magnesium nitride (Mg3N2) [Ia-3], P_N defect, on the 8a site, fractional coordinates 0, 0, 0; r2SCAN with HSE06 band edges; 0–0 transition energy for electron capture starting from charge state +1 2.05 eV; Franck-Condon shift dFC for capture of an electron by a center of charge +1 0.38 eV; mean phonon energy ħω for electron capture at q = +1 63 meV; HR factor S, lower limit (e⁻ capture, charge state +1) 6.0; classical barrier for electron capture by multiphonon emission at a center of charge +1 1.82 eV; Eem (radiative e⁻ capture, initial charge +1) 1.67 eV